TiFe6Ga (Cmmm) by r²SCAN → volume of the conventional unit cell (Z = 2) 198.2 Å³, volume per atom 12.39 Å³
SnCd2Se2Te (P3m1) by GGA-PBEsol → unit cell volume 149.4 Å³, number of formula units Z 1
K4NpF10 (I4/m) by r²SCAN → cell volume V 528.6 Å³, number of formula units Z 2
KRuO3 (R-3) by HSE → volume of the conventional unit cell (hexagonal axes) 435.9 Å³, number of formula units Z 6
Pb2CdS3 (Cmcm) by HSE → cell volume V 592.6 Å³, number of atoms in the cell 24, volume per atom 24.69 Å³
Ba2ZnO2Cl2 (C2/m) by DFT-LDA → cell volume (14 atoms) 293.8 Å³
Pb2TiSnO6 (P4mm) by DFT-LDA (remark: doubtful: it relaxed to a cell whose proportions differ from the given one's by over 8%) → volume of the conventional unit cell 127.2 Å³, number of atoms in the cell 10
SrAu5 (P6/mmm) by r2SCAN+D3(BJ) → unit cell volume (6 atoms) 125.8 Å³
TaVN2 (P63/mmc) by r²SCAN → unit cell volume (Z = 2) 79.36 Å³
ordered W0.5Mo0.5O3 (P21/m) by DFT-LDA → unit cell volume 216.6 Å³, number of atoms in the cell 16
TiRuAl2 (Fm-3m) by GGA-PBEsol → unit cell volume (16 atoms) 228.9 Å³, volume per atom 14.31 Å³
chalcopyrite zinc tin antimonide by HSE → conventional cell volume 506.7 Å³, number of formula units Z 4
K4Ac7Cl25 (Pm) by HSEsol → volume of the unit cell 1035 Å³, number of formula units Z 1, volume per atom 28.75 Å³
thallium(I) hexafluoroarsenate (TlAsF6) (R-3m) by r²SCAN → cell volume (hexagonal axes) 373.2 Å³, number of atoms in the cell 24, volume per atom 15.55 Å³
PdAg3 (Pmmn) by r²SCAN → cell volume V (8 atoms) 133.0 Å³
Be12Pt (I4/mmm) by GGA-PBEsol → cell volume V 216.7 Å³, number of formula units Z 2
Ba2ZnO3 (Cmcm) by r²SCAN → unit cell volume (24 atoms) 403.9 Å³, volume per atom 16.83 Å³
Rb3K3Te2F2 (Fmmm) by GGA-PBEsol → unit cell volume 1226 Å³, number of formula units Z 4
lithium manganese dioxide (LiMnO2) (P-1) by GGA-PBEsol → conventional cell volume (Z = 1) 36.04 Å³
tetragonal zirconium oxide sulfide (P4/nmm) by HSE → unit cell volume 81.36 Å³, number of atoms in the cell 6
TlNiAlF6 (P312) by r2SCAN+U → unit cell volume (Z = 1) 138.4 Å³
GaAl3N3Sb (Amm2) by r²SCAN → cell volume (Z = 2) 225.0 Å³
Zr2O (P42/mnm) by r²SCAN → conventional cell volume 96.17 Å³, number of atoms in the cell 6
NbCr3CN3 (P3m1) by r²SCAN → cell volume 71.32 Å³, number of formula units Z 1